DFT results

Stillinger-Weber (force field) gives ordered Cd0.2Hg0.8Se0.6Te0.4 [Imm2] (+1.6% biaxial strain in the (001) plane) (remark: without LO-TO splitting) an ω_max(Γ) of 228 cm^-1.